DFT results

derived from the RPA on formation and cohesion (on PBEsol's orbitals) predicts that monoclinic Au2 Li2 Si1 (C2/m, monoclinic) has a random-phase approximation (RPA) formation energy E$_{f}$ normalized per Li atom of -0.95 eV.